compound  space group  functional  remark  result
tetragonal O6Si2Ti  I4/mmm  r2SCAN  -  cell volume V (Z = 4) 814.7 Å³
RbTiSe3  P-1  r2SCAN+rVV10  -  unit cell volume (Z = 2) 291.5 Å³
orthorhombic AuCs4H3  Pmm2  r2SCAN  -  volume of the conventional unit cell 299.5 Å³; number of formula units Z 1
orthorhombic La2MgPt2  Immm  SevenNet-0 (machine-learned potential)  doubtful: it relaxed to a cell whose proportions differ from the given one's by over 8%  unit cell volume 245.2 Å³; number of formula units Z 2; volume per atom 24.52 Å³
orthorhombic CaK2Te2  Ibam  PBE  -  unit cell volume (Z = 4) 880.2 Å³
cubic CoFe2Ga  Fm-3m  MACE-MPA-0 (machine-learned potential)  -  unit cell volume 196.8 Å³; number of atoms in the cell 16
trigonal LuO3Sc  P-3m1  PBE  -  cell volume V (10 atoms) 119.8 Å³
EuGe2  Cmmm  r2SCAN  -  unit-cell volume (6 atoms) 141.5 Å³
LaPd3Sn  Imma  HSE06  -  cell volume 418.3 Å³; number of formula units Z 4; volume per atom 20.91 Å³
orthorhombic N3UY2  Immm  r2SCAN  -  unit cell volume (12 atoms) 176.0 Å³; volume per atom 14.67 Å³
rock-salt GaN  Fm-3m  PET-OMAD-S (machine-learned potential)  -  volume of the conventional unit cell (Z = 4) 75.28 Å³
monoclinic Nb11Ta  P2/m  PET-OMat-S (machine-learned potential)  -  unit cell volume (Z = 1) 219.5 Å³
orthorhombic Ga2Ta  Cmcm  r2SCAN  -  volume of the conventional unit cell (Z = 4) 192.1 Å³; volume per atom 16.01 Å³
C15 Ir2Zr  -  r2SCAN  -  cell volume V 402.7 Å³; number of formula units Z 8
Pd5Hg  P4/mmm  r2SCAN  -  unit-cell volume 95.30 Å³; number of atoms in the cell 6
LiAgMgBr4  Imma  r2SCAN+rVV10  -  unit cell volume 716.5 Å³; number of atoms in the cell 28; volume per atom 25.59 Å³
monoclinic Be2Ge5N8  P21/m  r2SCAN  -  unit cell volume (30 atoms) 314.4 Å³; volume per atom 10.48 Å³
Bi4ZnO9  P2/c  r2SCAN  -  cell volume V 403.2 Å³; number of atoms in the cell 28
tetragonal V4W  I4/m  WC  -  cell volume V 136.2 Å³; number of atoms in the cell 10
monoclinic KMnO2  P21/m  r2SCANh  -  unit-cell volume (Z = 2) 109.9 Å³; volume per atom 13.74 Å³
Ba2CdWO6  I4/m  N12-SX  -  volume of the conventional unit cell 295.5 Å³; number of atoms in the cell 20
zinc-blende BP  F-43m  r2SCAN  -  unit cell volume 93.36 Å³; number of formula units Z 4
rhombohedral GeSb2Te4  R3m  BEEF-vdW  -  cell volume (hexagonal axes) 716.7 Å³; number of formula units Z 3
orthorhombic AlLaO3  Imma  MACE-MPA-0+D3(BJ) (machine-learned potential)  -  unit-cell volume 218.9 Å³; number of atoms in the cell 20
AuInO2  R-3m  SevenNet-0 (machine-learned potential)  -  unit cell volume (hexagonal axes) 184.9 Å³; number of atoms in the cell 12; volume per atom 15.41 Å³
orthorhombic BCaMnO4  Pnma  r2SCAN+U  -  volume of the conventional unit cell (28 atoms) 305.8 Å³; volume per atom 10.92 Å³
Li6TaTe4I3  R3  PBE0  -  cell volume V (hexagonal axes) 1360 Å³; number of formula units Z 3
monoclinic InO3Y  C2/m  SevenNet-0 (machine-learned potential)  -  unit cell volume 292.5 Å³; number of formula units Z 4; volume per atom 14.63 Å³
tetragonal AsIn5N4  I-4m2  N12  -  volume of the unit cell (Z = 2) 349.7 Å³
Na2CoO2  R-3m  PBEsol  -  cell volume V (hexagonal axes) 209.6 Å³; number of formula units Z 3
cubic CoNbPb  F-43m  MACE-MPA-0 (machine-learned potential)  -  unit cell volume (12 atoms) 226.1 Å³
Hf2InN  P63/mmc  PBEsol  -  cell volume 131.3 Å³; number of formula units Z 2